DFT results

FeAgCaF₆ (#102)
functional: r²SCAN+U and HSE06
elastic stiffness constant C11: 82.9 GPa
elastic stiffness constant C12: 70.9 GPa
elastic stiffness constant C13: 61.4 GPa
elastic stiffness constant C33: 127 GPa
elastic stiffness constant C44: 9.7 GPa
elastic stiffness constant C66: 57.9 GPa